* BaLaMn2O5 (P4/mmm): r²SCAN Neel temperature 511 K, mean field temperature 711 K, Curie Weiss temperature -59 K, magnon bandwidth 120 meV, fastest magnon speed 29 km/s, slowest magnon speed 20 km/s
* Ca2AgFeO3Se (P4/nmm): r²SCAN Neel temperature 445 K, mean field temperature 1030 K, Curie Weiss temperature -1030 K, magnon bandwidth 113 meV, fastest magnon speed 47 km/s
* WCo2Ni (I4/mmm): r²SCAN (remark: The state that began with all its spins parallel has moments of quite other sizes, and lies 18 meV per spin above this order in r2SCAN, which is far less than in the model. So its spins don't follow the model, and none of these values can be relied on) Neel temperature 228 K, mean field temperature 282 K, magnon bandwidth 181 meV
* SrCo2Al3 (Cmcm): r²SCAN (remark: With all its spins parallel, the crystal lies 31 meV per spin above this order in r2SCAN, which is far more than in the model. So its spins don't follow the model, and none of these values can be relied on) Neel temperature 349 K, mean field temperature 857 K, Curie Weiss temperature 753 K, magnon bandwidth 718 meV, fastest magnon speed 35 km/s
* RbCrF4 (C2/c): r2SCAN+U Neel temperature 16 K, mean field temperature 28 K, Curie Weiss temperature -25 K, magnon bandwidth 5.0 meV, fastest magnon speed 2.0 km/s, slowest magnon speed 0.51 km/s
* Li5CrO4 (P2/m): r2SCAN+U Neel temperature 8.9 K, mean field temperature 21 K, Curie Weiss temperature -23 K, magnon bandwidth 3.1 meV, fastest magnon speed 1.3 km/s, slowest magnon speed 0.66 km/s
* MnInTiTe3 (P2_1/m): r²SCAN (remark: With all its spins parallel, the crystal lies 31 meV per spin above this order in r2SCAN+rVV10, which is far less than in the model. So its spins don't follow the model, and none of these values can be relied on) Neel temperature 170 K, mean field temperature 528 K, Curie Weiss temperature -305 K
* Na2AgP2O7 (C2/c): r²SCAN Neel temperature 6.7 K, mean field temperature 32 K, Curie Weiss temperature -33 K
* NiHfF6 (Fm-3m): r2SCAN+U Neel temperature 5.3 K, mean field temperature 7.3 K, Curie Weiss temperature -7.4 K, magnon bandwidth 1.9 meV, fastest magnon speed 1.3 km/s
* Y2Co2Zn (C2/c): r²SCAN Neel temperature 172 K, mean field temperature 456 K, Curie Weiss temperature 159 K
* CuCrSnS4 (Imma): r²SCAN Neel temperature 91 K, mean field temperature 133 K, Curie Weiss temperature -10 K, magnon bandwidth 38 meV, fastest magnon speed 9.5 km/s, slowest magnon speed 5.4 km/s